We ran r2SCAN on IrCu2 (P-3m1) and found that its states at the Fermi level per eV per atom of its element (Ir 5d) is 1.34 and its states at the Fermi level per eV per atom of its element (Cu 3d) is 0.17.